When cubic Nb3Sn (100) on orthorhombic Bi2TeO6 (010) is calculated with r2SCAN+rVV10, the minimum interfacial distance is 1.93 Å and the interfacial dipole is -1.72 eV.
We ran r2SCAN+rVV10 on tetragonal TaO2 (100) on rhombohedral YOF (0001) and found that its minimum interfacial distance is 2.03 Å and its interfacial dipole is 1.43 eV.
When cubic TiN (100) on cubic Tl2PtCl6 (100) is calculated with r2SCAN+rVV10, the minimum interfacial distance is 2.62 Å and the interfacial dipole is -1.96 eV.
We ran r2SCAN+rVV10 on Pm-3m ScPt(110) on I-42d CuAlS2(101) and found that its minimum interfacial distance is 2.40 Å and its interfacial dipole is -1.18 eV.
When R-3m PtCoO2(01-12) on Pnma LaInO3(001) is calculated with r2SCAN+rVV10, the minimum interfacial distance is 1.89 Å and the interfacial dipole is 0.959 eV.
When cubic Ti2C (110) on antiperovskite K3AuO (110) is calculated with r2SCAN+rVV10, the minimum interfacial distance is 1.90 Å and the interfacial dipole is 2.89 eV.
We ran r2SCAN+rVV10 on cubic Ir (100) on cubic MgS (100) and found that its minimum interfacial distance is 2.42 Å and its interfacial dipole is 2.34 eV.
When Pm-3m HfIr3(110) on F-43m ScPtSb(110) is calculated with r2SCAN+rVV10, the minimum interfacial distance is 2.54 Å and the interfacial dipole is 0.516 eV.
When P6/mmm SrAg5(0001) on P3121 AlAsO4(0001) is calculated with r2SCAN+rVV10, the minimum interfacial distance is 2.33 Å and the interfacial dipole is -0.626 eV.
When cubic LaMg (100) on tetragonal InGaSb2 (001) [zincblende (100)] is calculated with r2SCAN+rVV10, the minimum interfacial distance is 2.87 Å and the interfacial dipole is -1.51 eV.
When bcc Ra (100) on tetragonal CaMoO4 (001) is calculated with r2SCAN+rVV10, the minimum interfacial distance is 2.70 Å and the interfacial dipole is -1.66 eV.
We ran r2SCAN+rVV10 on cubic RuAl (100) on tetragonal AgGaS2 (101) and found that its minimum interfacial distance is 2.24 Å and its interfacial dipole is -0.841 eV.
We ran r2SCAN+rVV10 on hexagonal MnBi (10-10) on orthorhombic Sc2Te3 (001) and found that its minimum interfacial distance is 2.93 Å and its interfacial dipole is -0.15 eV.
We ran r2SCAN+rVV10 on cubic FeNi3 (111) on hexagonal Al5C3N (0001) and found that its minimum interfacial distance is 2.19 Å and its interfacial dipole is 1.87 eV.
We ran r2SCAN+rVV10 on orthorhombic Zn2SnO4 (001) [spinel (100)] on tetragonal GeO2 (110) and found that its minimum interfacial distance is 1.81 Å.
We ran r2SCAN+rVV10 on Fm-3m Ca(100) on C2/c Y2SiO5(11-1) and found that its minimum interfacial distance is 2.16 Å and its interfacial dipole is 1.32 eV.